{"compound": "Re₂Al", "space_group": "I4/mmm", "method": "r2SCAN meta-GGA", "magnetic moment per formula unit [μB]": 0.00}
{"compound": "Te₂SO₇", "space_group": "Pmn2₁", "method": "HSE06+D3", "magnetic moment per formula unit [μB]": 0.00}